DFT results

Within r²SCAN+rVV10, Mg₂CdSe₃ (Cc, monoclinic) is found to have a maximum acousto-optic figure of merit M2 for longitudinal waves of 1.16 10⁻¹⁵ s³/kg, a maximum Brillouin figure of merit n⁷p²/(ρv) of 15.5 10⁻⁹ m² s/kg, a dn_avg/dP of -0.18 10⁻³ per GPa and a maximum stress-optic constant C of 20.03 per TPa.
Within r²SCAN+rVV10, strontium hydride bromide (P4/nmm, tetragonal) is found to have a maximum acousto-optic figure of merit M2 for longitudinal waves of 9.96 10⁻¹⁵ s³/kg, a maximum Brillouin figure of merit n⁷p²/(ρv) of 156 10⁻⁹ m² s/kg, a dn_avg/dP of 13.31 10⁻³ per GPa and a maximum stress-optic constant C of 3.05 per TPa.
TlScS₂ (P6₃/mmc, hexagonal) was studied in r²SCAN+rVV10, where its maximum acousto-optic figure of merit M2 for longitudinal waves equals 34.71 10⁻¹⁵ s³/kg, its maximum Brillouin figure of merit n⁷p²/(ρv) equals 1832 10⁻⁹ m² s/kg, its dn_avg/dP equals 21.92 10⁻³ per GPa and its maximum stress-optic constant C equals 13.66 per TPa.